First-principles data

## Co2VSi (space group Fm-3m)
DFT (r2SCAN) results
Co 3d orbital occupancy per atom: 7.9
E_F-referenced center of mass of the occupied Co 3d partial DOS: -2.91 eV
V 3d orbital occupancy per atom: 4.0
E_F-referenced center of mass of the occupied V 3d partial DOS: -2.75 eV
Si 3p orbital occupancy per atom: 3.2
E_F-referenced center of mass of the occupied Si 3p partial DOS: -5.10 eV

## orthorhombic LaGaO3 (space group Pnma), Ga on La's site, in the growth that favours it most
r2SCAN with HSE06 band edges results
defect formation energy at mid-gap: 2.10 eV

## HfTiGe2Si2 (space group C2)
PET-OMAD-S (machine-learned potential) results
remark: without LO-TO splitting
top zone-centre optical mode: 357 1/cm

## Nb3Cr3N (space group Fd-3m, No. 227)
DFT (r2SCAN) results
maximum local magnetic moment: 1.08 Bohr magnetons
magnetic polarization J: 0.08 T
magnitude of the spin polarization at the Fermi level: 42 %

## orthorhombic TiSi(110) deposited on hexagonal K3Bi(10-11)
r2SCAN+rVV10 results
d_min (film–substrate): 2.84 Å
interface dipole: 2.42 eV

## VMnC (space group Pmn21, No. 31), double counting: fixed, bands: pbesol, kelvin: 600
PBEsol+DMFT at 600 K with a fixed double counting results
relative DMFT spectral weight of the magnetic ions at the poorer gap edge (taken as 0 for no gap or a gap set by a wide band): 0.00 %

## Co4ZnGa3 (space group R-3m, No. 166), (10-10) surface plane, 5.8 Å film
DFT (PBEsol) results
nearest-neighbor distance averaged over all atoms: 2.382 Å
slab thickness d between the centres of the outermost atoms: 4.806 Å
smallest interatomic separation: 2.271 Å

## Cd5ZnS3Se3 (space group P3m1), -0.75% biaxial strain in the (10-10) plane
MACE-MPA-0 (machine-learned potential) results
cell volume per atom: 27.0 Å³/atom

## BaZnSi2N4 (space group I-4, No. 82)
PET-MAD-S 1.6 (machine-learned potential) results
cell volume per atom: 12.6 Å³/atom

## Pd9Ga2Sn (space group P4/mmm, No. 123)
DFT (r2SCAN) results
electronic DOS at the Fermi energy: 0.77 per eV per atom

## KZrCl14 (space group P1)
r2SCAN+rVV10 shifted to the HSE06 gap results
long-wavelength limit of the optical refractive index n_∞: 1.88
electronic dielectric constant: 3.53
n at 589 nm: 1.94
optical birefringence (λ → ∞): 0.463
birefringence at 589 nm: 0.640
direct absorption edge (α = 1 μm⁻¹): 1.61 eV

## AsS2 (space group P21, No. 4), P at the S position (P_S), site 2a at 0.4 0.82 0.25
hybrid DFT (HSE06) results
remark: further charges may be stable
(1-/1+) charge transition level above the VBM: 0.78 eV
(1-/1+) charge transition level below the CBM: 1.28 eV

## ZnInGaS4 (space group I-4, No. 82)
r2SCAN+rVV10 results
cell volume per atom: 22.0 Å³/atom

## ferroelectric orthorhombic hafnium(IV) oxide, Mg at the Hf position (Mg_Hf)
hybrid DFT (HSE06) results
remark: the host may rearrange around Mg_Hf(+1); shallow levels aren't counted
highest thermodynamically stable charge state: 1 e

## LaIrPd (space group Imma, No. 74), +1.5% biaxial strain in the (001) plane
PBEsol+DMFT results
max. long-lived d moment (PM state): 0.023 Bohr magnetons
largest instantaneous d-shell moment m_inst: 0.784 Bohr magnetons
mass enhancement m*/m: 1.010

## La6NiW2O13Cl5 (space group P-1)
hybrid DFT (HSE06) results
calculated VBM–CBM gap: 1.84 eV

## Ca2ZnGa6 (space group C2/m)
DFT (r2SCAN) results
bare plasma frequency ω_pl: 5.46 eV
RMS Fermi velocity: 8.45 ×10⁵ m/s
electrical resistivity times electron MFP: 15.0 ×10⁻¹⁶ Ω m²
smallest principal plasma frequency: 4.59 eV
maximum plasma energy ħω_p: 5.87 eV
resistivity–mean free path product along the best axis: 13.0 ×10⁻¹⁶ Ω m²

## monoclinic ScAl3N4(010) [wurtzite (11-20)] deposited on trigonal MgBr2(0001)
r2SCAN+rVV10 results
ideal work of separation: 0.27 J/m^2
d_min (film–substrate): 2.97 Å
interface dipole: 0.25 eV

## antiperovskite Ni3ZnC
CHGNet 0.3.0 (machine-learned potential) results
wavenumber of the lowest-lying optical phonon at the Brillouin zone centre (negative if imaginary): 50.02 1/cm

## CaAcRhZn (space group Amm2)
DFT (r2SCAN) results
electronic DOS at the Fermi energy: 0.58 per eV per atom

## V6Mo (space group R-3)
DFT (r2SCAN) results
reflectivity (450 nm): 52 %
reflectivity (550 nm): 56 %
reflectivity (633 nm): 56 %
reflectivity (650 nm): 56 %

## MoTeO6 (space group R-3, No. 148)
DFT (r2SCAN) results
√⟨u²⟩ per Cartesian component for Mo at 298 K: 0.054 Å
√⟨u²⟩ per Cartesian component for Te at 298 K: 0.053 Å
√⟨u²⟩ per Cartesian component for O at 298 K: 0.078 Å

## Ir2RhAl3 (space group Cmmm, No. 65), +2% biaxial strain in the (001) plane
DFT (PBEsol) results
wavenumber of the lowest-lying optical phonon at the Brillouin zone centre (negative if imaginary): 101.9 1/cm

## Au8Sn3Bi3 (space group C2/m, No. 12)
DFT (r2SCAN) results
cell volume per atom: 23.8 Å³/atom